Computed values

Crystal  Symmetry  Method  Superconducting critical temperature T_c at μ* = 0.10 [K]  Superconducting critical temperature T_c at μ* = 0.16 [K]
Pt-In compound Pt3In7  Im-3m  r2SCAN meta-GGA  0.00  0.00
YCo2Si2 (yttrium cobalt silicide)  I4/mmm  r2SCAN meta-GGA  0.00  0.00